According to r²SCAN, OsO2 [Pa-3] has an interband ε2 (0.5 eV) of 49, an interband ε2 (0.75 eV) of 57, an interband ε2 (1 eV) of 63, an interband ε2 (1.25 eV) of 34, an interband ε2 (1.5 eV) of 19 and an interband ε2 (2 eV) of 5.5. At the B3LYP level, alpha-ThSi2-type LaSi2 [I41/amd] shows a lattice constant a of 4.484 Å and a lattice constant c of 13.577 Å. In the lab, it shows a = 4.31 Å. According to r²SCAN, Zr6PdTe2 [P-62m] has a resistivity times mean free path along worst axis of 113 ×10⁻¹⁶ Ω m². According to r2SCAN+rVV10 with HSE06 band edges, hexagonal Ta2AlC(0001) on top of orthorhombic InGaN2(100) [wurtzite (11-20)] (remark: this method failed a lab check: a barrier's change between two metals on one substrate) has an electron barrier of -0.27 eV and a hole barrier of 1.87 eV. At the r²SCAN level, Nb3Mo13 [R-3m] (spin-orbit: if heavy) shows a phonon-limited resistivity at 300 K along the best direction of 5.71 μΩ cm, a ratio of the highest to the lowest resistivity by direction of 1.05, a phonon-limited resistivity at 77 K by Ziman's formula in r2SCAN, with any correction for spin-orbit coupling of 0.61 μΩ cm, a rise of the phonon-limited resistivity with temperature at 300 K in r2SCAN, with any correction for spin-orbit coupling of 0.384 % per K, a Drude lifetime of the electrons at 300 K in r2SCAN, with any correction for spin-orbit coupling of 16.0 fs and a plasma energy in r2SCAN, with any correction for spin-orbit coupling of 7.22 eV. According to r2SCAN+rVV10, AuRb6I3Br2 [C2/m] (remark: without LO-TO splitting) has a top optical phonon of 95 cm-1. According to r2SCAN shifted to the HSE06 gap, SrTmCuSe3 [Cmcm] has a refractive index at 589 nm (along a) of 2.77, a refractive index at 589 nm (along b) of 2.68 and a refractive index at 589 nm (along c) of 2.76. At the r²SCAN level, AuCuF6 [R-3] shows an effective density of valence states at 300 K of 5.7e+19 per cm³, a distance to the next valence band of its spin of 0.09 eV and a distance to the valence top of the other spin of 1.21 eV.